- Y2Ru2Si [C2/c]: DFT (r2SCAN) modulus of rigidity (G) 28 GPa, tensile modulus 79 GPa
- Zr2FeZn [P4/mmm]: DFT (r2SCAN) Im ε_inter at ħω = 0.5 eV 35, Im ε_inter at ħω = 0.75 eV 35, Im ε_inter at ħω = 1 eV 31, Im ε_inter at ħω = 1.25 eV 23, Im ε_inter at ħω = 1.5 eV 24, Im ε_inter at ħω = 2 eV 19
- ZrCr2Al4 [I4/mmm]: DFT (r2SCAN) ρ × λ (worst axis) 153 ×10⁻¹⁶ Ω m²
- Ni4AuIn3 [P4/mmm]: OFR2 calculated VBM–CBM gap 0.0 eV